monoclinic B₄Co₈FeIr₃ (Pm) was studied in DFT (r2SCAN), where its net moment equals 15.74 μB/formula unit.